{"formula": "Bi₂Li₃Pd₂", "sg": "R3m", "xc": "r²SCAN, from the optical spectrum", "plasma energy of the free electrons [eV]": 6.01}
{"formula": "PbI₂ (lead iodide)", "sg": "P6̄2m", "xc": "r²SCAN, of the electrons alone", "birefringence": 0.070, "refractive index": 2.903, "experimental value": "PbI2 (P-3m1): refractive index 2.7"}
{"formula": "KGaS₂ (potassium thiogallate)", "sg": "I4̄2d", "xc": "r²SCAN", "density [g/cm³]": 2.85, "energy above competing phases [meV/atom]": 55, "cohesive energy [eV/atom]": 3.59}
{"formula": "Ge₂Li₄O₇Sr", "sg": "Cc", "xc": "r²SCAN", "density [g/cm³]": 3.84, "energy above competing phases [meV/atom]": 28, "cohesive energy [eV/atom]": 4.83}
{"formula": "cubic gallium arsenide", "case": "(111)-plane biaxial strain: -3%", "xc": "WC", "hole mass (harmonic mean over directions) [m_e]": 0.084, "experimental value": "unstrained GaAs (zincblende, F-43m): hole mass 0.47 m_e (300 K)"}
{"formula": "Hf(CN₂)₂ (hafnium carbodiimide)", "sg": "Pn3̄m", "xc": "PBE", "volume [Å³/atom]": 29.9}
{"formula": "BrCl₂O₃Y₃", "sg": "Cmme", "xc": "r²SCAN+D4", "density [g/cm³]": 4.65, "energy above competing phases [meV/atom]": 19}
{"formula": "zinc-blende cadmium telluride", "case": "at p = 1.5 GPa", "xc": "PBEsol", "mean electron effective mass [m_e]": 0.06, "experimental value": "CdTe (F-43m) at ambient pressure: electron mass 0.096 m_e (298 K, density-of-states)"}